crystal & space group & case & theory & remark & result & observed \\
\hline
gamma-indium monoselenide & R3m & +3.38% shear strain between [1-100] and [11-20] & HSE06+D3 & - & theoretical band gap 1.21 eV & unstrained InSe (rhombohedral, R3m): band gap = 1.32 eV (indirect) \\
Au4 Mg2 Sc1 Y1 & R-3m & - & r2SCAN & - & single-crystal elastic constant C11 151 GPa; single-crystal elastic constant C12 72.9 GPa; single-crystal elastic constant C13 78.1 GPa; single-crystal elastic constant C33 115 GPa; single-crystal elastic constant C44 32.8 GPa; single-crystal elastic constant C14 -9.4 GPa & - \\
As2 Li2 Mg1 Ni1 & I-42d & - & r²SCAN+rVV10 & - & formation energy per atom -0.53 eV atom⁻¹ & - \\
Nb3SbC & Cmcm & - & PET-OMat-S (machine-learned potential) & - & formation energy per atom -0.38 eV atom⁻¹ & - \\
C(0001) [P63/mmc]/MgCl2(0001) [P-3m1] interface & - & - & r²SCAN+rVV10 & - & minimum atom–atom distance between film and substrate 3.41 Å; interface dipole Δ -0.0892 eV & - \\
Sc2PtS & Cmcm & - & r2SCAN & - & DOS at E_F 0.51 per eV per atom & - \\
O10 Sr4 Zr3 & Pbca & - & r2SCAN & - & volume 14.5 Å³ per atom & - \\
H1 O1 Rb1 & Cmc21 & - & evGW0@r²SCAN & - & theoretical band gap 6.71 eV & - \\
Au2 B2 S1 Se3 & C2 & - & r²SCAN shifted to the HSE06 gap & - & static index of refraction (electronic only) 3.09; high-frequency relative permittivity 9.55; n(589 nm) 3.49; zero-frequency electronic birefringence Δn(0) 0.192; optical anisotropy Δn (589 nm) 0.245; direct absorption onset at α = 1 μm⁻¹ 2.33 eV & - \\
Na3AgS2 & R-3c & (21-31) surface & r2SCAN & may be polar & surface energy γ 0.45 J/m2 & - \\
SrCaMnNbO6 & I-4m2 & - & r²SCAN+U & - & hull distance 60 meV atom⁻¹; density 5.00 g/cm^3 & - \\
θ-aluminum oxide & - & C-for-O substitution (C(O)), site 4i at 0.5 0 0.76 & r²SCAN with HSE06 band edges & further charges may be stable & zero-phonon line for hole capture in charge state -1 3.85 eV; lattice relaxation energy for hole capture by the -1 charge state 1.27 eV; mean phonon energy ħω for hole capture at q = -1 73 meV; lower bound on the Huang–Rhys factor S for hole capture in charge state -1 17.4; crossing-point barrier for nonradiative multiphonon hole capture by the center in charge state -1 1.32 eV; emission maximum assuming radiative hole capture by a center of charge -1 2.59 eV & - \\